Computed values

formula	space group	theory	theoretical bandgap [eV]
hexagonal RuZr3Hf3Sb2	P-62m	PBEsol+DMFT	0.00